Calculated properties

double perovskite RuDySr₂O₆ / DFT-r2SCAN / ΔH_f -2.74 eV atom⁻¹
Rh₂SrSiAs in I4mm / DFT-r2SCAN / density of states at the Fermi level 0.53 per eV per atom
Al₅Ni₂Zr₄ in P2/m / DFT-r2SCAN / unscreened Drude ħω_p 3.15 eV / lowest of the three principal unscreened plasma energies 2.46 eV / energy of the lowest-lying plasmon 16.07 eV / total solar absorptance of an opaque surface 42 % / luminous transmittance of a 10 nm thick film 20 % / spectral width of the indefinite-permittivity range 0.00 eV
In₄Rh₂CaBa in Amm2 / DFT-r2SCAN / principal EFG component V_zz at the Ba site 3.74 ×10²¹ V/m² / η_Q(Ba) 0.17 / magnitude of the Ba quadrupole coupling constant 21.3 MHz / highest nuclear quadrupole resonance frequency of barium 10.7 MHz / principal EFG component V_zz at the Ca site -3.18 ×10²¹ V/m² / η_Q(Ca) 0.75
Cu2In2TeS3 in C2, (001) surface / DFT-r2SCAN / E_surf 0.43 J m-2
SnSr₂O₄ in P4₂/ncm / DFT-HSE06 / cell volume per atom 14.8 Å^3/atom
Ru₃WN₄ in Pmm2 / DFT-PBEsol / cell volume per atom 10.0 Å^3/atom
SnAlCuSe₄ in I4̄ / r2SCAN+rVV10 and r2SCAN (remark: signs depend on the cell's orientation) / piezoelectric polarisation per unit strain, e14 0.14 C/m² / piezoelectric polarisation per unit strain, e15 0.09 C/m² / piezoelectric polarisation per unit strain, e31 0.05 C/m² / piezoelectric polarisation per unit strain, e36 0.15 C/m²